Calculated properties

Crystal	Symmetry	Theory	Result
VSi	P2₁3	r2SCAN	unit cell volume (Z = 4) 104.7 Å³
ilmenite-type MnGeO3	R-3	SevenNet-0 (machine-learned potential)	unit cell volume (hexagonal axes, 30 atoms) 327.6 Å³
RuNbN₂	P2/m	LDA	volume of the unit cell (12 atoms) 117.5 Å³
2H-AgInO2	P63/mmc	MACE-MPA-0 (machine-learned potential)	cell volume V 124.6 Å³; number of atoms in the cell 8
gamma-InSe	R3m	rev-vdW-DF2	unit-cell volume (hexagonal axes, Z = 6) 358.0 Å³
BiSb₃Te₆	Pm	MACE-MPA-0+D3(BJ) (machine-learned potential)	volume of the conventional unit cell (Z = 1) 321.8 Å³
Li3CuCl4	R3m	HSE06	unit cell volume (hexagonal axes) 490.8 Å³; number of formula units Z 3
CaBe₂As₂	I4/mmm	r²SCAN+rVV10	conventional cell volume 172.0 Å³; number of formula units Z 2
Hf2N2O	C2/c	SevenNet-0 (machine-learned potential)	unit cell volume 253.0 Å³; number of atoms in the cell 20
HgCd₂BeTe₄	Cmc2₁	r²SCAN+rVV10	volume of the conventional unit cell 995.2 Å³; number of formula units Z 4
Ga₄SiGeTe₂	I4̄	r2SCAN	volume of the conventional unit cell 418.4 Å³; number of formula units Z 2
Sr₅Te₃SSe	Cm	PBEsol	conventional cell volume 655.3 Å³; number of formula units Z 2; volume per atom 32.76 Å³
FePd₂PtNi₄	Pmmm	EAM (force field)	unit cell volume (8 atoms) 99.44 Å³
Ge₂Sb	C2/m	r2SCAN	unit cell volume 667.2 Å³; number of formula units Z 8
Ti₂TaSn	Fm3̄m	r2SCAN	unit cell volume (Z = 4) 285.1 Å³; volume per atom 17.82 Å³
Cr₂Co₅Ge₅	Cmcm	PBE	cell volume V 625.9 Å³; number of atoms in the cell 48; volume per atom 13.04 Å³